Calculated properties

According to GGA-PBEsol, cubic mercuric fluoride (Fm-3m, no. 225) has a unit-cell volume (12 atoms) of 170.6 Å³. According to r²SCAN, SrNi2S4 (P21/m) has a unit cell volume (Z = 2) of 268.4 Å³ and a volume per atom of 19.17 Å³. At the PET-OMat-S (machine-learned potential) level, tetragonal U2Ni2In (P4/mbm, no. 127) shows a cell volume (Z = 2) of 192.7 Å³. At the r²SCAN level, trigonal Ti2Hg2C (P-3m1, no. 164) shows a volume of the conventional unit cell (5 atoms) of 80.65 Å³ and a volume per atom of 16.13 Å³. At the r²SCAN level, NaLaSn2(P2S6)2 (P1) shows a volume of the conventional unit cell (Z = 1) of 467.8 Å³. According to HISS, Ta2Al3 (C2/m) has a conventional cell volume of 163.4 Å³, a number of formula units Z of 2 and a volume per atom of 16.34 Å³. According to SevenNet-l3i5 (machine-learned potential), Re3B (Cmcm) has a unit-cell volume of 201.9 Å³, a number of formula units Z of 4 and a volume per atom of 12.62 Å³. At the PET-OMat-S (machine-learned potential) level, cubic IrNiSi (F-43m, no. 216) shows a unit-cell volume of 171.7 Å³ and a number of formula units Z of 4. At the HSE level, HgBeSe2 (I-42d) shows a unit-cell volume (16 atoms) of 356.3 Å³. According to rVV10, monoclinic VSn2S5Se (Cm, no. 8) has a conventional cell volume of 410.9 Å³ and a number of formula units Z of 2. At the r²SCAN level, cubic Mg3ZrAu4 (Im-3m, no. 229) shows a volume of the conventional unit cell of 293.0 Å³ and a number of formula units Z of 2. At the r²SCAN level, cubic CuIn2 (Fm-3m, no. 225) shows a unit cell volume (12 atoms) of 249.5 Å³ and a volume per atom of 20.79 Å³.